DFT results

r2SCAN with the coupling to phonons predicts that Zr (space group Fm-3m) has a Sommerfeld constant γ from r2SCAN of 7.69 mJ/(mol K²). As measured, Zr (α, A3, P63/mmc) has a Sommerfeld coefficient of 2.77 mJ/(mol K²).